DFT results

| Crystal | Space group | Case | Functional | Result |
|---|---|---|---|---|
| Ir2Y3Si2 | Pbcm, no. 57 | 193Ir Mössbauer spectroscopy | DFT (r2SCAN) | isomer shift against Ir metal (Ir) 1.05 mm/s |
| ZrTaIr2 | Pmma | 193Ir Mössbauer spectrum | DFT (r2SCAN) | isomer shift against Ir metal (Ir) 1.21 mm/s |
| IrRhSrGe2 | P4/nmm, no. 129 | 193Ir Mössbauer spectroscopy | DFT (r2SCAN) | isomer shift against Ir metal (Ir) 0.80 mm/s |
| IrSrO3 | C2/c, no. 15 | 193Ir Mössbauer spectroscopy | DFT (r2SCAN) | isomer shift against Ir metal (Ir) -1.39 mm/s |
| YMg2Ir | Cmcm | 193Ir Mössbauer spectrum | DFT (r2SCAN) | isomer shift against Ir metal (Ir) 1.88 mm/s |
| Sn6Ir4Mg | I-42m, no. 121 | 193Ir Mössbauer spectroscopy | DFT (r2SCAN) | isomer shift against Ir metal (Ir) -0.73 mm/s |
| Nb3Mn8Ir | P3m1 | 193Ir Mössbauer spectrum | DFT (r2SCAN) | isomer shift against Ir metal (Ir) 0.23 mm/s |
| MgIrBi | F-43m | 193Ir Mössbauer spectrum | DFT (r2SCAN) | isomer shift against Ir metal (Ir) 0.33 mm/s; quadrupole splitting (Ir) 0.00 mm/s |